## Pd2InAl [P4/mmm, no. 123]
r²SCAN results
energy above the ground-state hull: 14 meV per atom
cohesive energy per atom: 4.28 eV/atom
density of states at the Fermi level: 0.31 per eV per atom
band-structure Sommerfeld coefficient γ_band: 2.88 mJ/(mol K²)
mass density: 9.30 g/cm3

## Sr2Ca2Au3 [R-3m, no. 166]
r²SCAN results
energy above the ground-state hull: 81 meV per atom
cohesive energy per atom: 3.26 eV/atom
density of states at the Fermi level: 0.79 per eV per atom
band-structure Sommerfeld coefficient γ_band: 13.02 mJ/(mol K²)
mass density: 6.91 g/cm3
SOC-corrected formation energy: -0.701 eV/atom

## VMo2Te6 [C2/m, no. 12]
r²SCAN+rVV10 results
energy above the ground-state hull: 81 meV per atom
cohesive energy per atom: 3.86 eV/atom
density of states at the Fermi level: 0.37 per eV per atom
band-structure Sommerfeld coefficient γ_band: 7.74 mJ/(mol K²)
mass density: 7.10 g/cm3
SOC-corrected formation energy: -0.303 eV/atom

## SrAgAl2Si [Imm2, no. 44]
r²SCAN results
energy above the ground-state hull: 37 meV per atom
cohesive energy per atom: 3.64 eV/atom
density of states at the Fermi level: 0.22 per eV per atom
band-structure Sommerfeld coefficient γ_band: 2.60 mJ/(mol K²)
mass density: 4.43 g/cm3

## V6Cr5Ru [Immm, no. 71]
r²SCAN results
energy above the ground-state hull: 32 meV per atom
cohesive energy per atom: 4.41 eV/atom
density of states at the Fermi level: 0.72 per eV per atom
band-structure Sommerfeld coefficient γ_band: 20.5 mJ/(mol K²)
mass density: 7.19 g/cm3

## Cs3CaNp2O9 [P-3m1, no. 164]
r²SCAN results
energy above the ground-state hull: 92 meV per atom
cohesive energy per atom: 5.24 eV/atom
density of states at the Fermi level: 0.74 per eV per atom
band-structure Sommerfeld coefficient γ_band: 26.4 mJ/(mol K²)
mass density: 6.87 g/cm3
SOC-corrected formation energy: -2.723 eV/atom

## Na6CdF12 [R-3, no. 148]
r²SCAN results
energy above the ground-state hull: 47 meV per atom
cohesive energy per atom: 3.17 eV/atom
density of states at the Fermi level: 0.23 per eV per atom
band-structure Sommerfeld coefficient γ_band: 10.5 mJ/(mol K²)
mass density: 2.99 g/cm3

## MoZnAl2 [I4/mmm]
r²SCAN results
energy above the ground-state hull: 0.0 meV per atom
cohesive energy per atom: 3.87 eV/atom
density of states at the Fermi level: 0.07 per eV per atom
band-structure Sommerfeld coefficient γ_band: 0.64 mJ/(mol K²)
mass density: 6.11 g/cm3

## Y2Ag3Au [P4mm, no. 99]
r²SCAN results
energy above the ground-state hull: 10 meV per atom
cohesive energy per atom: 3.86 eV/atom
density of states at the Fermi level: 0.36 per eV per atom
band-structure Sommerfeld coefficient γ_band: 5.10 mJ/(mol K²)
mass density: 9.14 g/cm3
SOC-corrected formation energy: -0.490 eV/atom

## Hf2Au2In [P42/mnm, no. 136]
r²SCAN results
energy above the ground-state hull: 23 meV per atom
cohesive energy per atom: 4.91 eV/atom
density of states at the Fermi level: 0.37 per eV per atom
band-structure Sommerfeld coefficient γ_band: 4.40 mJ/(mol K²)
mass density: 14.46 g/cm3
SOC-corrected formation energy: -0.563 eV/atom

## SrNi2In5 [Immm, no. 71]
r²SCAN results
energy above the ground-state hull: 39 meV per atom
cohesive energy per atom: 3.22 eV/atom
density of states at the Fermi level: 0.29 per eV per atom
band-structure Sommerfeld coefficient γ_band: 5.52 mJ/(mol K²)
mass density: 7.32 g/cm3

## Y5RuPd2 [Pbam, no. 55]
r²SCAN results
energy above the ground-state hull: 29 meV per atom
cohesive energy per atom: 4.97 eV/atom
density of states at the Fermi level: 0.59 per eV per atom
band-structure Sommerfeld coefficient γ_band: 11.20 mJ/(mol K²)
mass density: 6.37 g/cm3

## YAgAl [P-62m, no. 189]
r²SCAN results
energy above the ground-state hull: 23 meV per atom
cohesive energy per atom: 3.97 eV/atom
density of states at the Fermi level: 0.57 per eV per atom
band-structure Sommerfeld coefficient γ_band: 3.99 mJ/(mol K²)
mass density: 5.82 g/cm3

## SrPd2Zn [R-3m]
r²SCAN results
energy above the ground-state hull: 51 meV per atom
cohesive energy per atom: 3.48 eV/atom
density of states at the Fermi level: 0.31 per eV per atom
band-structure Sommerfeld coefficient γ_band: 2.92 mJ/(mol K²)
mass density: 7.00 g/cm3

## CuAg2Zn8 [C2/m, no. 12]
r²SCAN results
energy above the ground-state hull: 39 meV per atom
cohesive energy per atom: 1.97 eV/atom
density of states at the Fermi level: 0.21 per eV per atom
band-structure Sommerfeld coefficient γ_band: 5.5 mJ/(mol K²)
mass density: 8.50 g/cm3

## Zr3CrMn8 [P1, no. 1]
r²SCAN results
energy above the ground-state hull: 81 meV per atom
cohesive energy per atom: 3.91 eV/atom
density of states at the Fermi level: 0.68 per eV per atom
band-structure Sommerfeld coefficient γ_band: 19.1 mJ/(mol K²)
mass density: 6.55 g/cm3

## SrRu2Ga3 [Cmcm, no. 63]
r²SCAN results
energy above the ground-state hull: 0.0 meV per atom
cohesive energy per atom: 4.24 eV/atom
density of states at the Fermi level: 0.52 per eV per atom
band-structure Sommerfeld coefficient γ_band: 7.44 mJ/(mol K²)
mass density: 7.33 g/cm3

## Sr3Bi5 [Fdd2, no. 43]
r²SCAN+rVV10 results
energy above the ground-state hull: 41 meV per atom
cohesive energy per atom: 3.09 eV/atom
density of states at the Fermi level: 0.50 per eV per atom
band-structure Sommerfeld coefficient γ_band: 9.44 mJ/(mol K²)
mass density: 7.64 g/cm3
SOC-corrected formation energy: -0.761 eV/atom

## Y2Zn2In [P4/mbm, no. 127]
r²SCAN results
energy above the ground-state hull: 12 meV per atom
cohesive energy per atom: 3.23 eV/atom
density of states at the Fermi level: 0.69 per eV per atom
band-structure Sommerfeld coefficient γ_band: 8.15 mJ/(mol K²)
mass density: 6.20 g/cm3

## Sr2Ir2AlSi [P4mm, no. 99]
r²SCAN results
energy above the ground-state hull: 27 meV per atom
cohesive energy per atom: 5.08 eV/atom
density of states at the Fermi level: 0.45 per eV per atom
band-structure Sommerfeld coefficient γ_band: 6.42 mJ/(mol K²)
mass density: 7.17 g/cm3
SOC-corrected formation energy: -0.713 eV/atom

## Li4MgPt2Zn [P-4m2]
r²SCAN results
energy above the ground-state hull: 5 meV per atom
cohesive energy per atom: 3.16 eV/atom
density of states at the Fermi level: 0.27 per eV per atom
band-structure Sommerfeld coefficient γ_band: 5.04 mJ/(mol K²)
mass density: 7.34 g/cm3
SOC-corrected formation energy: -0.532 eV/atom

## Pd6PtAg2 [C2/m, no. 12]
r²SCAN results
energy above the ground-state hull: 20 meV per atom
cohesive energy per atom: 4.03 eV/atom
density of states at the Fermi level: 1.10 per eV per atom
band-structure Sommerfeld coefficient γ_band: 23.40 mJ/(mol K²)
mass density: 12.54 g/cm3
SOC-corrected formation energy: -0.031 eV/atom

## Ti3IrCu2 [Cmmm, no. 65]
r²SCAN results
energy above the ground-state hull: 53 meV per atom
cohesive energy per atom: 5.23 eV/atom
density of states at the Fermi level: 0.74 per eV per atom
band-structure Sommerfeld coefficient γ_band: 10.44 mJ/(mol K²)
mass density: 8.87 g/cm3
SOC-corrected formation energy: -0.401 eV/atom

## In2GaBi [P4/mmm]
r²SCAN+rVV10 results
energy above the ground-state hull: 117 meV per atom
cohesive energy per atom: 2.62 eV/atom
density of states at the Fermi level: 0.42 per eV per atom
band-structure Sommerfeld coefficient γ_band: 4.00 mJ/(mol K²)
mass density: 8.34 g/cm3
SOC-corrected formation energy: 0.096 eV/atom

## Co4Ni5 [I4/mmm]
r²SCAN results
energy above the ground-state hull: 23 meV per atom
cohesive energy per atom: 4.68 eV/atom
density of states at the Fermi level: 0.93 per eV per atom
band-structure Sommerfeld coefficient γ_band: 19.80 mJ/(mol K²)
mass density: 9.22 g/cm3

## NiPd5P [P4/mmm, no. 123]
r²SCAN results
energy above the ground-state hull: 44 meV per atom
cohesive energy per atom: 4.35 eV/atom
density of states at the Fermi level: 0.37 per eV per atom
band-structure Sommerfeld coefficient γ_band: 6.09 mJ/(mol K²)
mass density: 10.12 g/cm3

## Hf3NbC2As2 [P3m1, no. 156]
r²SCAN results
energy above the ground-state hull: 17 meV per atom
cohesive energy per atom: 6.83 eV/atom
density of states at the Fermi level: 0.43 per eV per atom
band-structure Sommerfeld coefficient γ_band: 8.08 mJ/(mol K²)
mass density: 10.82 g/cm3
SOC-corrected formation energy: -1.023 eV/atom

## Sc4Rh5In [P4/mmm, no. 123]
r²SCAN results
energy above the ground-state hull: 37 meV per atom
cohesive energy per atom: 5.55 eV/atom
density of states at the Fermi level: 0.22 per eV per atom
band-structure Sommerfeld coefficient γ_band: 5.1 mJ/(mol K²)
mass density: 8.14 g/cm3

## Ca2IrBiN [P4/mmm]
r²SCAN results
energy above the ground-state hull: 97 meV per atom
cohesive energy per atom: 4.42 eV/atom
density of states at the Fermi level: 0.46 per eV per atom
band-structure Sommerfeld coefficient γ_band: 5.40 mJ/(mol K²)
mass density: 7.52 g/cm3
SOC-corrected formation energy: -0.743 eV/atom

## Mo2CrB2 [P4/mbm, no. 127]
r²SCAN results
energy above the ground-state hull: 0.0 meV per atom
cohesive energy per atom: 5.85 eV/atom
density of states at the Fermi level: 0.44 per eV per atom
band-structure Sommerfeld coefficient γ_band: 5.20 mJ/(mol K²)
mass density: 8.35 g/cm3

## Th2RuBr2 [R-3m]
r²SCAN+rVV10 results
energy above the ground-state hull: 0.0 meV per atom
cohesive energy per atom: 5.76 eV/atom
density of states at the Fermi level: 0.20 per eV per atom
band-structure Sommerfeld coefficient γ_band: 2.40 mJ/(mol K²)
mass density: 8.11 g/cm3
SOC-corrected formation energy: -1.287 eV/atom

## LaAg6Zn2 [P4/mmm, no. 123]
r²SCAN results
energy above the ground-state hull: 26 meV per atom
cohesive energy per atom: 2.83 eV/atom
density of states at the Fermi level: 0.43 per eV per atom
band-structure Sommerfeld coefficient γ_band: 9.18 mJ/(mol K²)
mass density: 8.80 g/cm3